## I-42d CuGaSe2(110) on Fm-3m CeO2(110)
r2SCAN+rVV10 results
interfacial work of separation: 1.26 J m⁻²
d$_{min}$ (film–substrate): 1.85 Å
interface dipole Δ: 1.68 eV

## Ti$_{2}$RuAl$_{3}$ [P6$_{3}$/mmc, No. 194]
DFT-r2SCAN results
free-carrier plasma frequency: 2.70 eV
√⟨v_F²⟩: 2.65 ×10⁵ m/s
electrical resistivity times electron MFP: 19.9 ×10⁻¹⁶ Ω m²
lowest free-carrier plasma energy: 1.87 eV
largest principal plasma frequency: 3.87 eV
product of resistivity and electron mean free path along the most favourable axis: 10.5 ×10⁻¹⁶ Ω m²

## CoCu$_{6}$ [C2/m, No. 12]
DFT-HSE06 results
net spin moment: 0.28 μB/atom

## SiGe(110) (F$\bar{4}$3m) on a Sr$_{2}$Sn(100) (Pnma) substrate
r2SCAN+rVV10 results
interfacial work of separation: 1.43 J m⁻²
d$_{min}$ (film–substrate): 2.62 Å
interface dipole Δ: 2.86 eV